With DFT-PBEsol, we obtain for monoclinic Ba3Cd2P4 (#12) an electronic density of states near the Fermi level (within about 0.2 eV) of 0.319 states/eV per atom.
With r²SCAN + SOC, we obtain for hole transport in orthorhombic Rb2Pd(NO2)2Cl2 (#64) a thermoelectric power at 300 K and a carrier density of 1e+18 cm⁻³ of 708 uV/K, a thermoelectric power at 300 K and a carrier density of 1e+19 cm⁻³ of 510 uV/K, a thermoelectric power at 300 K and a carrier density of 1e+20 cm⁻³ of 311 uV/K and a thermoelectric power at 300 K and a carrier density of 1e+21 cm⁻³ of 111 uV/K.
Calculations on a Bi substitutional on Zr (BiZr) in cubic MgZrF6 (1 of 4 replaced) with DFT-r2SCAN yield a substitutional energy of 9.75 eV.
Calculations on cubic NiIn4 (#221) with PET-OMat-S (machine-learned potential) yield a lowest optical phonon frequency at Γ (imaginary shown as negative) of 32.62 cm^-1.
With DFT-r2SCAN, we obtain for rhombohedral In4Al3P6Sb (#160) a directional harmonic mean hole mass ⟨1/m_h*⟩⁻¹ of 0.285 m₀.
Calculations on orthorhombic SrLaAuSi3 (#69) with DFT-r2SCAN yield a CIELAB lightness L* of 73, a redness (a*) of -5, a CIE b* of 1 and a CIELAB chroma of 5.
Calculations on tetragonal TiNi3Pt4 (#139) with DFT-r2SCAN yield a hyperbolic window width of 0.00 eV and an average interband ε₂ between 800 and 2500 nm of 62.
With r²SCAN+rVV10 shifted to the HSE06 gap, we obtain for orthorhombic AlSbSe3 (#36) a refractive index in the long-wavelength limit of 2.99, a high-frequency dielectric constant ε_∞ of 8.93, a real part of the complex refractive index at 589 nm of 3.53, a long-wavelength Δn of 0.161, a Δn(589 nm) of 0.291 and a direct absorption onset at α = 1 μm⁻¹ of 2.20 eV.
With DFT-PBEsol, we obtain for hexagonal TiAlB4 (#191) a V/N of 8.4 A^3/atom.
With DFT-r2SCAN, we obtain for rhombohedral Rb4Y3PuO8 (#166) an effective density of states for holes at T = 300 K of 4.2e+20 per cm³ and an energy separation to the next valence band of the same spin of 0.09 eV.
With r²SCAN+rVV10, we obtain for tetragonal C24H20BCs (#121) an average on-site IFC (Cs) of 51 N/m, an average on-site IFC (B) of 479 N/m, an average on-site IFC (C) of 758 N/m and an average on-site IFC (H) of 225 N/m.
With DFT-r2SCAN, we obtain for orthorhombic La3Cu2Sn3 (#63) a V/N of 26.0 A^3/atom.
Calculations on triclinic SrV4O10 (#2) with r²SCAN+U yield an O a-axis RMS displacement at 298 K of 0.089 Å, a r.m.s. amplitude of vibration of oxygen parallel to the b axis at 298 K of 0.091 Å and a root mean square atomic displacement (O, ∥ c, 298 K) of 0.097 Å.
With DFT-r2SCAN, we obtain for CaPdP2O7 (Imma) (at 300 K) a cubic anharmonic force as a percentage of the harmonic force at classical thermal displacements of 13, a percent of heat-carrying phonon scattering due to four-phonon processes of 8 and a percentage of lattice thermal conductivity from wave-like tunnelling of 8.
With DFT-r2SCAN, we obtain for orthorhombic CoCr2SeS3 (#44) (at 600 kelvin) a grain-interior phonon thermal conductivity parallel to a at 100 nm grain size of 4.5 W m-1 K-1, a lattice thermal conductivity along the b axis within a single 100 nm grain of 4.5 W m-1 K-1 and a lattice contribution to the thermal conductivity along c within one grain of size 100 nm of 4.0 W m-1 K-1.
With DFT-PBEsol, we obtain for the (101) surface of BaAl2Ge2 (I4/mmm) (12.1 Å film) a theoretical bandgap of 0.00 eV.